{"formula": "Sc3VB8", "sg": "P6/mmm", "xc": "r2SCAN", "conventional cell volume [Å³]": 112.8, "number of formula units Z": 1, "volume per atom [Å³]": 9.400}